Calculated properties

Crystal, Symmetry, Theory, Calculated bandgap energy [eV]
LaYO₂Se, #107, r2SCAN meta-GGA, 2.91